Calculated properties

compound; symmetry; theory; result; expt.
Rh3Si5Y2; #15; DFT (r2SCAN); "energy above the hull (EAH) 0.0 meV atom⁻¹; cohesive energy of the solid 5.82 eV atom⁻¹; N(EF) 0.38 per eV per atom; unenhanced Sommerfeld coefficient γ 9.0 mJ/(mol K²); theoretical density 6.40 g/cm³"; -
AlBIr2Y; #63; DFT (r2SCAN); "energy above the hull (EAH) 56 meV atom⁻¹; cohesive energy of the solid 6.51 eV atom⁻¹; N(EF) 0.40 per eV per atom; unenhanced Sommerfeld coefficient γ 4.75 mJ/(mol K²); theoretical density 10.47 g/cm³; formation energy per atom including spin-orbit coupling -0.872 eV atom⁻¹"; -
Ag4AlZn3; #123; DFT (r2SCAN); "energy above the hull (EAH) 31 meV atom⁻¹; cohesive energy of the solid 2.46 eV atom⁻¹; N(EF) 0.22 per eV per atom; unenhanced Sommerfeld coefficient γ 4.08 mJ/(mol K²); theoretical density 8.67 g/cm³"; -
AlGaNbZn; #119; DFT (r2SCAN); "energy above the hull (EAH) 80 meV atom⁻¹; cohesive energy of the solid 3.89 eV atom⁻¹; N(EF) 0.34 per eV per atom; unenhanced Sommerfeld coefficient γ 3.16 mJ/(mol K²); theoretical density 6.76 g/cm³"; -
Pd3PtZn; #15; DFT (r2SCAN); "energy above the hull (EAH) 21 meV atom⁻¹; cohesive energy of the solid 4.18 eV atom⁻¹; N(EF) 1.15 per eV per atom; unenhanced Sommerfeld coefficient γ 13.55 mJ/(mol K²); theoretical density 13.12 g/cm³; formation energy per atom including spin-orbit coupling -0.284 eV atom⁻¹"; -
AgCl2Fe2I6; #147; r2SCAN+U+rVV10; "energy above the hull (EAH) 170 meV atom⁻¹; N(EF) 0.40 per eV per atom; unenhanced Sommerfeld coefficient γ 10.4 mJ/(mol K²); theoretical density 4.22 g/cm³; formation energy per atom including spin-orbit coupling -0.327 eV atom⁻¹"; -
Ba2Ru3B5; C2; DFT (r2SCAN); "energy above the hull (EAH) 67 meV atom⁻¹; cohesive energy of the solid 5.72 eV atom⁻¹; N(EF) 0.32 per eV per atom; unenhanced Sommerfeld coefficient γ 7.5 mJ/(mol K²); theoretical density 6.91 g/cm³"; -
Cs2NaP2Pb; #72; r2SCAN+rVV10; "energy above the hull (EAH) 93 meV atom⁻¹; cohesive energy of the solid 2.57 eV atom⁻¹; N(EF) 0.28 per eV per atom; unenhanced Sommerfeld coefficient γ 3.96 mJ/(mol K²); theoretical density 4.75 g/cm³; formation energy per atom including spin-orbit coupling -0.406 eV atom⁻¹"; -
BiCo2Sc8; #12; DFT (r2SCAN); "energy above the hull (EAH) 98 meV atom⁻¹; cohesive energy of the solid 4.19 eV atom⁻¹; N(EF) 0.75 per eV per atom; unenhanced Sommerfeld coefficient γ 19.4 mJ/(mol K²); theoretical density 4.73 g/cm³; formation energy per atom including spin-orbit coupling -0.185 eV atom⁻¹"; -
Co2Si (dicobalt silicide); #57; DFT (r2SCAN); "energy above the hull (EAH) 73 meV atom⁻¹; cohesive energy of the solid 4.95 eV atom⁻¹; N(EF) 0.43 per eV per atom; unenhanced Sommerfeld coefficient γ 3.00 mJ/(mol K²); theoretical density 7.42 g/cm³"; Co2Si (α (orthorhombic), Pnma): density = 7.42 g/cm³
Ca2NiO6Pt; #12; r2SCAN+U; "energy above the hull (EAH) 91 meV atom⁻¹; N(EF) 0.44 per eV per atom; unenhanced Sommerfeld coefficient γ 10.4 mJ/(mol K²); theoretical density 6.24 g/cm³; formation energy per atom including spin-orbit coupling -1.817 eV atom⁻¹"; -
Hf3MnSb2Zr3; #189; DFT (r2SCAN); "energy above the hull (EAH) 0.0 meV atom⁻¹; cohesive energy of the solid 5.47 eV atom⁻¹; N(EF) 0.44 per eV per atom; unenhanced Sommerfeld coefficient γ 9.27 mJ/(mol K²); theoretical density 9.55 g/cm³; formation energy per atom including spin-orbit coupling -0.534 eV atom⁻¹"; -